MgNZr<sub>3</sub> (Pmn2<sub>1</sub>, orthorhombic) by r2SCAN meta-GGA → crystal elongation from the Wulff construction 1.02, particle flatness (Wulff model) 1.149, area fraction of the dominant facet family in the Wulff shape 36 %, weighted surface energy γ̄ (Wulff shape) 1.55 J/m², formation energy of a 5 nm nanoparticle -0.453 eV/atom, ECS sphericity 0.94
OSbSc<sub>3</sub> (Pm-3m, cubic) by r2SCAN+rVV10 → crystal elongation from the Wulff construction 1, particle flatness (Wulff model) 1, area fraction of the dominant facet family in the Wulff shape 39 %, weighted surface energy γ̄ (Wulff shape) 1.015 J/m², formation energy of a 5 nm nanoparticle -1.505 eV/atom, ECS sphericity 0.95